[r2SCAN and HSE06] Ca3CrN3 in Cmcm: electronic permittivity = 6.52, ionic permittivity = 12.6, refractive index = 2.55, birefringence = 0.320, reflectance below the gap = 0.191, electronic polarisability = 16.7 Å³ per formula unit
[r2SCAN with HSE06 band edges] pyrope (Mg3Al2Si3O12), point defect Be_Al (remark: further charges may be stable): emission width at 300 K (electron capture at charge 0) = 0.88 eV
[HSE06 hybrid DFT] Pb7 Se8 Sn1 in Fm-3m, -1% biaxial strain in the (001) plane: theoretical band gap = 0.27 eV
[r2SCAN meta-GGA] Eu1 O8 Rb1 S2 in C2/c, at 300 K: median speed (heat carriers along the best direction) = 1.5 km/s, median lifetime (heat carriers along the best direction) = 5.0 ps
[DFT (PBEsol)] Ca1 Cu1 La2 in P4/mmm: lowest optical phonon at the zone centre (negative if imaginary) = 60.93 cm⁻¹
[HSE06 hybrid DFT] Ac2 N6 Np1 Pu1 in P21/c: theoretical band gap = 1.93 eV
[r2SCAN meta-GGA] Bi1 Mn1 Se3(010) surface in P21/m, 7.3 Å film: density of states within about 0.2 eV of the Fermi level = 0.473 states/eV per atom, spin polarisation near the Fermi level = 31.31 %, largest spin moment on one atom = 3.841 μB
[HSE06 hybrid DFT] B1 Cl4 Na1 in I-42m: theoretical band gap = 6.75 eV